Simulation summary

When Zr2RhGa3 (space group Cm) is calculated with DFT (r2SCAN), the 4d orbital population per Zr atom (occupied states) is 3.0, the occupied Zr 4d band centre relative to EF is -2.11 eV, the 4d orbital population per Rh atom (occupied states) is 8.3, the occupied Rh 4d band centre relative to EF is -2.73 eV, the 4s orbital population per Ga atom (occupied states) is 1.0 and the occupied Ga 4s band centre relative to EF is -7.10 eV. When BaNdCo2O5 (space group P4/mmm) is calculated with r²SCAN+U, the 2p orbital population per O atom (occupied states) is 5.1 and the occupied O 2p band centre relative to EF is -2.75 eV. When Ba6As2PO (space group P2_1/c) is calculated with r²SCAN+rVV10, the 5p orbital population per Ba atom (occupied states) is 5.9, the occupied Ba 5p band centre relative to EF is -14.28 eV, the 4s orbital population per As atom (occupied states) is 1.8, the occupied As 4s band centre relative to EF is -10.07 eV, the 4p orbital population per As atom (occupied states) is 4.8 and the occupied As 4p band centre relative to EF is -2.13 eV. When AgMg4(AsO4)3 (space group I-42d) is calculated with DFT (r2SCAN), the 4d orbital population per Ag atom (occupied states) is 9.9, the mean energy of the filled silver 4d states measured from the valence band edge is -1.16 eV, the 4s orbital population per As atom (occupied states) is 0.5, the mean energy of the filled arsenic 4s states measured from the valence band edge is -9.52 eV, the 4p orbital population per As atom (occupied states) is 1.2 and the mean energy of the filled arsenic 4p states measured from the valence band edge is -5.89 eV. We ran DFT (r2SCAN) on Mg3Au4In (space group P4/mmm) and found that its 5d orbital population per Au atom (occupied states) is 9.8, its occupied Au 5d band centre relative to EF is -5.10 eV, its 5s orbital population per In atom (occupied states) is 1.5, its occupied In 5s band centre relative to EF is -6.13 eV, its 5p orbital population per In atom (occupied states) is 2.9 and its occupied In 5p band centre relative to EF is -3.81 eV. When Sn2Sb2Te5 (space group P-3m1) is calculated with r²SCAN+rVV10, the 5s orbital population per Sn atom (occupied states) is 1.8, the occupied Sn 5s band centre relative to EF is -6.53 eV, the 5p orbital population per Sn atom (occupied states) is 2.1, the 5s orbital population per Sb atom (occupied states) is 1.9, the occupied Sb 5s band centre relative to EF is -9.42 eV and the 5p orbital population per Sb atom (occupied states) is 2.8. When Mn2Pd4AlSn (space group R-3m) is calculated with DFT (r2SCAN), the 3d orbital population per Mn atom (occupied states) is 5.4, the occupied Mn 3d band centre relative to EF is -3.36 eV, the 4d orbital population per Pd atom (occupied states) is 9.4, the occupied Pd 4d band centre relative to EF is -3.62 eV, the 3p orbital population per Al atom (occupied states) is 2.4 and the occupied Al 3p band centre relative to EF is -3.67 eV. We ran DFT (r2SCAN) on ST12 Ge and found that its 4s orbital population per Ge atom (occupied states) is 1.4, its mean energy of the filled germanium 4s states measured from the valence band edge is -8.33 eV, its 4p orbital population per Ge atom (occupied states) is 2.6 and its mean energy of the filled germanium 4p states measured from the valence band edge is -3.21 eV. We ran DFT (r2SCAN) on Zr3CoAl3Ge2 (space group P-62m) and found that its 4s orbital population per Ge atom (occupied states) is 1.2, its occupied Ge 4s band centre relative to EF is -9.74 eV, its 4p orbital population per Ge atom (occupied states) is 3.0 and its occupied Ge 4p band centre relative to EF is -3.67 eV. When Fr5RbH6 (space group C2/m) is calculated with r²SCAN+rVV10, the 4p orbital population per Rb atom (occupied states) is 6.0, the mean energy of the filled rubidium 4p states measured from the valence band edge is -10.93 eV, the 1s orbital population per H atom (occupied states) is 1.6 and the mean energy of the filled hydrogen 1s states measured from the valence band edge is -0.75 eV. When Ca2MgSn9 (space group P4/mmm) is calculated with DFT (r2SCAN), the 5s orbital population per Sn atom (occupied states) is 1.7, the occupied Sn 5s band centre relative to EF is -6.83 eV, the 5p orbital population per Sn atom (occupied states) is 2.7 and the occupied Sn 5p band centre relative to EF is -3.03 eV. We ran r²SCAN+rVV10 on Ho(OH)2Cl (space group P2_1/m) and found that its 5d orbital population per Ho atom (occupied states) is 1.2, its mean energy of the filled holmium 5d states measured from the valence band edge is -2.91 eV, its 2p orbital population per O atom (occupied states) is 4.9, its mean energy of the filled oxygen 2p states measured from the valence band edge is -2.87 eV, its 1s orbital population per H atom (occupied states) is 0.3 and its mean energy of the filled hydrogen 1s states measured from the valence band edge is -5.59 eV.